{"compound": "RaNiCm2O5", "space_group": "No. 71", "method": "r2SCAN+U", "net magnetic moment [μB per formula unit]": 0.00}
{"compound": "ScCmCl6", "space_group": "No. 5", "method": "r2SCAN+rVV10", "net magnetic moment [μB per formula unit]": 7, "μ0M [T]": 0.36}
{"compound": "TlCmTe2", "space_group": "R-3m", "method": "r2SCAN+rVV10", "net magnetic moment [μB per formula unit]": 0.00}